First-principles data

r²SCAN gives Y5CuS4 [C2/m, #12] a unit cell volume of 432.4 Å³ and a number of atoms in the cell of 20.
r²SCAN gives SrIrF6 [R-3] (remark: doubtful: it relaxed to a cell whose proportions differ from the given one's by over 8%) a unit cell volume (hexagonal axes) of 383.4 Å³, a number of atoms in the cell of 24 and a volume per atom of 15.98 Å³.
r²SCAN+rVV10 gives Cd2ZnTe3 [Cc, #9] a unit cell volume of 775.7 Å³ and a number of atoms in the cell of 24.
r²SCAN gives V2Sb24O41 [P222, #16] a unit cell volume of 1021 Å³ and a number of atoms in the cell of 67.
LDA gives ZrRuRhGa [F-43m] a unit cell volume (16 atoms) of 238.0 Å³ and a volume per atom of 14.87 Å³.
r²SCAN+U gives AgFe3O6 [R3] a unit cell volume (hexagonal axes, 30 atoms) of 320.7 Å³.
GGA-PBE gives CuAl [Pm-3m, #221] a unit cell volume (2 atoms) of 26.91 Å³.
r²SCAN gives CaBeGe [F-43m, #216] a unit cell volume (12 atoms) of 252.6 Å³.
SevenNet-0 (machine-learned potential) gives BaAg2SiTe3Se [Cm, #8] a unit cell volume (Z = 2) of 501.8 Å³.
r²SCAN+rVV10 predicts that CoPtGa2Te6 [P2/m, #10] has a unit cell volume (Z = 8) of 2098 Å³.
r²SCAN predicts that V2NiCu [I4/mmm, #139] has a unit cell volume (8 atoms) of 96.64 Å³.
GGA-PBEsol gives LiMgPdSn-type CrFeCoGe a unit cell volume (16 atoms) of 179.1 Å³.
SevenNet-l3i5+D3(BJ) (machine-learned potential) predicts that Cs3TlF6 [I4/mmm, #139] has a unit cell volume of 495.5 Å³, a number of formula units Z of 2 and a volume per atom of 24.77 Å³.
r²SCAN predicts that ScTi5N4 [C2/m, #12] has a unit cell volume of 233.2 Å³, a number of atoms in the cell of 20 and a volume per atom of 11.66 Å³.
r²SCAN gives SrMgPdGe2 [I-4m2, #119] a unit cell volume of 208.0 Å³ and a number of atoms in the cell of 10.
GGA-PBEsol predicts that O3-NaCrO2 [R-3m] (remark: not the ground state) has a unit cell volume (hexagonal axes, Z = 3) of 121.8 Å³.